{"compound": "CuLa₂Te", "space_group": "Cmcm, orthorhombic", "method": "r2SCAN+rVV10", "elastic constant C44 [GPa]": 21.4, "elastic constant C55 [GPa]": 46.0, "elastic constant C66 [GPa]": 13.8}